DFT results

formula, space group, functional, result
KTlHg2Sb2, P-3m1, r²SCAN, unit cell volume 199.3 Å³; number of formula units Z 1
In2Sn5 intermetallic, R-3m, PET-OMat-S (machine-learned potential), unit cell volume (hexagonal axes) 594.1 Å³; number of atoms in the cell 21; volume per atom 28.29 Å³
anti-Ruddlesden–Popper Ba4As2O, -, GGA-PBE, unit cell volume 467.0 Å³; number of formula units Z 2; volume per atom 33.36 Å³
KFeBO4, C2, r²SCAN+U, unit cell volume 408.0 Å³; number of atoms in the cell 28
CSi9, Cm, GFN1-xTB (tight binding), unit cell volume 387.3 Å³; number of atoms in the cell 20
vacancy-ordered double perovskite cesium hexachlorostannate, -, GGA-PBEsol, unit cell volume (36 atoms) 1107 Å³
ZrSe2, P42/nmc, GGA-PBEsol, unit cell volume 139.7 Å³; number of formula units Z 2
In4NSb3, Pmm2, GAM, unit cell volume (8 atoms) 256.0 Å³
rubidium scandium oxide RbScO2, I-42d, HSE, unit cell volume 307.0 Å³; number of atoms in the cell 16
Co3Ir intermetallic, P-6m2, SOGGA11, unit cell volume 49.69 Å³; number of atoms in the cell 4; volume per atom 12.42 Å³
Sc2PdB3C3Bi, P-6, r²SCAN, unit cell volume 279.6 Å³; number of formula units Z 2
MoNiBe intermetallic, Cmcm, r²SCAN, unit cell volume 266.4 Å³; number of formula units Z 8
Sr2TeSeS2, Pm, r²SCAN+D3(BJ), unit cell volume 168.7 Å³; number of formula units Z 1
AgAlSiTe4, I-4, r²SCAN, unit cell volume (Z = 2) 436.1 Å³; volume per atom 31.15 Å³
Y3Ir2NiAl3 intermetallic, P-62m, MACE-MPA-0 (machine-learned potential), unit cell volume (Z = 1) 170.3 Å³
Na7O3(OH), Cmc21, r²SCAN+rVV10, unit cell volume (48 atoms) 636.5 Å³